First-principles data

At the LDA level, TiTaCo4Pt2 in Pmm2 (remark: doubtful) shows a conventional cell volume of 98.43 Å³, a number of atoms in the cell of 8 and a volume per atom of 12.30 Å³.

According to PET-MAD-S 1.6 (machine-learned potential), Rb2Al2SiGe in Amm2 has a conventional cell volume (12 atoms) of 364.6 Å³.

According to PET-OMat-S (machine-learned potential), L12-ordered Fe3Pt has a conventional cell volume of 52.23 Å³, a number of formula units Z of 1 and a volume per atom of 13.06 Å³.

According to PET-OMat-S (machine-learned potential), Rh2Ga2Ge in C2/m has a conventional cell volume (10 atoms) of 160.6 Å³.

According to PET-OMat-S (machine-learned potential), Cd3CoSe4 in Amm2 has a conventional cell volume of 441.6 Å³, a number of formula units Z of 2 and a volume per atom of 27.60 Å³.

At the PBE level, RbFeS2 in C2/c shows a conventional cell volume of 436.5 Å³, a number of atoms in the cell of 16 and a volume per atom of 27.28 Å³.

At the PBE level, IrSn in P21/m shows a conventional cell volume of 394.8 Å³, a number of atoms in the cell of 20 and a volume per atom of 19.74 Å³.

According to PBEsol, KBaP in F-43m has a conventional cell volume (12 atoms) of 429.9 Å³ and a volume per atom of 35.83 Å³.

At the LDA level, ZrCl in R-3m shows a conventional cell volume (hexagonal axes) of 253.4 Å³, a number of atoms in the cell of 12 and a volume per atom of 21.12 Å³.

According to r2SCAN, CuAuO2 in R-3m has a conventional cell volume (hexagonal axes, Z = 3) of 140.5 Å³ and a volume per atom of 11.71 Å³.

According to MACE-MPA-0 (machine-learned potential), Cd2MnSiO6 in Fm-3m (remark: not the ground state) has a conventional cell volume (Z = 4) of 408.2 Å³.

According to PBE, L12 Pt3Sn in Pm-3m has a conventional cell volume of 66.96 Å³ and a number of atoms in the cell of 4.

According to r²SCAN+rVV10, RbCaBr3 in Pnma has a conventional cell volume (Z = 4) of 682.6 Å³.

At the HSE06 level, Zn2MnO3 in Cmc2_1 shows a conventional cell volume of 297.6 Å³ and a number of formula units Z of 4.

At the r2SCAN level, AlIn3Ge4O14 in R-3m shows a conventional cell volume (hexagonal axes) of 673.9 Å³ and a number of formula units Z of 3.

According to PBE, Ni4Bi3Sb in P-6m2 has a conventional cell volume of 157.6 Å³ and a number of atoms in the cell of 8.

According to r2SCAN, Na4TbY3S8 in R-3m has a conventional cell volume (hexagonal axes, Z = 3) of 1090 Å³.

According to SevenNet-0 (machine-learned potential), VMn2Al in Fm-3m has a conventional cell volume (16 atoms) of 197.1 Å³.

At the GFN1-xTB (tight binding) level, ordered Sn0.2Ge0.8 in R-3m shows a conventional cell volume (hexagonal axes) of 777.3 Å³ and a number of atoms in the cell of 30.

According to MACE-MPA-0 (machine-learned potential), HfN in P6_3/mmc has a conventional cell volume (Z = 2) of 46.67 Å³.

At the r2SCAN level, BaRuO4 in P2_1/c shows a conventional cell volume (Z = 4) of 413.8 Å³.

At the PET-MAD-S 1.6 (machine-learned potential) level, Pb3Sn2Se2Te3 in I4mm shows a conventional cell volume (20 atoms) of 642.5 Å³.

At the PBEsol level, Ba3N in P63/mcm shows a conventional cell volume (8 atoms) of 339.1 Å³.

At the BLYP level, MoPt2-type WPt2 shows a conventional cell volume of 97.62 Å³ and a number of formula units Z of 2.